Computed values

Ba2(NO3)(OH)3 (P-62m); DFT (r2SCAN); bulk-to-shear modulus ratio: 3.12; longitudinal sound velocity: 4.16 km/s; transverse elastic wave velocity v_t: 1.97 km/s; Debye velocity: 2.22 km/s; Debye temperature θ_D: 279 K; κ_L,min: 0.81 W/(m K)
Ho5Pd2In4 (Pbam); DFT (r2SCAN) (remark: metallic, and in good metals electrons carry most of the heat); bulk-to-shear modulus ratio: 1.93; longitudinal sound velocity: 3.66 km/s; transverse elastic wave velocity v_t: 2.02 km/s; Debye velocity: 2.25 km/s; Debye temperature θ_D: 233 K; κ_L,min: 0.52 W/(m K)
Pd8Zn2Se (P4/mmm); DFT (r2SCAN) (remark: metallic, and in good metals electrons carry most of the heat); bulk-to-shear modulus ratio: 3.63; longitudinal sound velocity: 4.53 km/s; transverse elastic wave velocity v_t: 2.03 km/s; Debye velocity: 2.29 km/s; Debye temperature θ_D: 275 K; κ_L,min: 0.78 W/(m K)
C4H4ClCuN2S (P-1); r²SCAN+rVV10; bulk-to-shear modulus ratio: 2.26; longitudinal sound velocity: 3.74 km/s; transverse elastic wave velocity v_t: 1.97 km/s; Debye velocity: 2.21 km/s; Debye temperature θ_D: 289 K; κ_L,min: 0.83 W/(m K)